Computed values

Y3Au4Si2 in C2/m; DFT-r2SCAN; D(EF) 0.28 per eV per atom